DFT-HSE06 run on SrPbMo₂O₈ (space group I4̄, No. 82) finished: unit cell volume (Z = 2) = 359.5 Å³
DFT-PBEsol run on C40 vanadium disilicide finished: unit cell volume = 111.9 Å³, number of formula units Z = 3, volume per atom = 12.44 Å³
PET-OMAD-S (machine-learned potential) run on PbCd3Te4 (space group Cm) finished: unit cell volume (Z = 2) = 549.5 Å³
TM run on MgZrRuAu (space group P4mm, No. 99) finished: cell volume = 69.25 Å³, number of atoms in the cell = 4
DFT-r2SCAN run on Heusler Li₂CaSn finished: cell volume V (Z = 4) = 331.2 Å³, volume per atom = 20.70 Å³
DFT (LDA) run on SrLa (space group P4/mmm, No. 123) finished: volume of the unit cell (Z = 1) = 78.01 Å³, volume per atom = 39.01 Å³
optB88-vdW run on KTlBr₂ (space group P3̄m1, No. 164) finished: unit cell volume (4 atoms) = 144.6 Å³
DFT-PBE run on ScInN2 (space group P-4m2) finished: volume of the conventional unit cell = 61.37 Å³, number of formula units Z = 1
DFT-HSE06 run on RbLi₂Br₂Cl (space group Imm2, No. 44) finished: cell volume = 316.5 Å³, number of formula units Z = 2
optB88-vdW run on SrRh₂P₂ (space group P3₂21, No. 154) finished: volume of the unit cell (15 atoms) = 286.7 Å³
BLYP run on MgY₂ScAs (space group P4/mmm, No. 123) finished: volume of the conventional unit cell (5 atoms) = 155.0 Å³
rev-vdW-DF2 run on TiSnSe₄ (space group P3̄m1, No. 164) finished: unit cell volume (Z = 1) = 147.4 Å³, volume per atom = 24.56 Å³
DFT-HSE06 run on As₃Cl₁₄Br (space group I4/m, No. 87) finished: unit cell volume = 1075 Å³, number of atoms in the cell = 36
PET-OMat-S (machine-learned potential) run on Sc₄Mo₂AsTe (space group Cmmm, No. 65) (remark: doubtful: it relaxed to a cell whose proportions differ from the given one's by over 8%) finished: volume of the conventional unit cell (16 atoms) = 339.9 Å³
DFT-PBEsol run on KSr₇Ta₂V₆O₂₄ (space group R3̄m, No. 166) finished: unit cell volume (hexagonal axes, Z = 3) = 1387 Å³
DFT-PBEsol run on Ti₃Mo₂Ni (space group P4/mmm, No. 123) finished: volume of the conventional unit cell (6 atoms) = 87.63 Å³